Computed values

Task: estimate the r2SCAN result for hexagonal K3CaIr2O9 [P6_3/mmc, #194].
Answer: g(EF) 0.36 per eV per atom

Q: What does r2SCAN give for trigonal Ba6RhAgAu [P-31c, #163]?
A: The g(EF) is 0.62 per eV per atom.

Q: What does r2SCAN give for tetragonal Sc4TaCo5 [P4/mmm, #123]?
A: The g(EF) is 0.40 per eV per atom.

Q: What does r2SCAN give for orthorhombic Sc2IrPtIn4 [Amm2, #38]?
A: The g(EF) is 0.43 per eV per atom.

Q: What does r2SCAN give for rhombohedral RhZr3S6 [R-3, #148]?
A: The g(EF) is 0.31 per eV per atom.

Q: What does r2SCAN give for monoclinic Cu5Au5In2 [C2/m, #12]?
A: The g(EF) is 0.28 per eV per atom.

Q: What does r2SCAN give for tetragonal YAg2Zn2 [I4/mmm, #139]?
A: The g(EF) is 0.48 per eV per atom.

Q: What does r2SCAN give for trigonal La3Zn2Sn [P-3m1, #164]?
A: The g(EF) is 0.86 per eV per atom.

Q: What does r2SCAN give for Ta5Cu [Cmmm]?
A: The g(EF) is 1.02 per eV per atom.

Task: estimate the r2SCAN result for tetragonal SrIr2Zn9 [I4_1/amd, #141].
Answer: g(EF) 0.37 per eV per atom

Task: estimate the r2SCAN+U result for double perovskite La2CuIrO6 [P-1, #2].
Answer: g(EF) 0.063 per eV per atom

Q: What does r2SCAN give for monoclinic Y6P5 [C2/m, #12]?
A: The g(EF) is 0.24 per eV per atom.

Task: estimate the r2SCAN result for tetragonal Mg3Ag7Ga2 [I4/mmm, #139].
Answer: g(EF) 0.27 per eV per atom

Task: estimate the r2SCAN result for cubic Tl2Ta2O7 [Fd-3m, #227].
Answer: g(EF) 0.038 per eV per atom

Task: estimate the r2SCAN result for rhombohedral BaPt3 [R-3m, #166].
Answer: g(EF) 0.53 per eV per atom

Task: estimate the r2SCAN result for monoclinic Hf2Rh3 [C2/m, #12].
Answer: g(EF) 0.35 per eV per atom

Q: What does r2SCAN give for orthorhombic FeCo5 [Cmmm, #65]?
A: The g(EF) is 0.74 per eV per atom.

Q: What does r2SCAN give for tetragonal Pu2TcPt3Si4 [P-4m2, #115]?
A: The g(EF) is 0.51 per eV per atom.

Q: What does r2SCAN give for hexagonal Ti6CrSn2 [P-62m, #189]?
A: The g(EF) is 0.42 per eV per atom.

Q: What does r2SCAN+rVV10 give for monoclinic BaPd2Sb2 [P2_1/m, #11]?
A: The g(EF) is 0.47 per eV per atom.

Q: What does r2SCAN give for monoclinic LaGaSn [Cc, #9]?
A: The g(EF) is 0.064 per eV per atom.

Q: What does r2SCAN give for monoclinic Rh2Pt2Cu [C2/m, #12]?
A: The g(EF) is 1.22 per eV per atom.

Q: What does r2SCAN give for tetragonal LaYGa2 [P4/mmm, #123]?
A: The g(EF) is 0.48 per eV per atom.

Q: What does r2SCAN give for cubic CaAg4Ga [F-43m, #216]?
A: The g(EF) is 0.41 per eV per atom.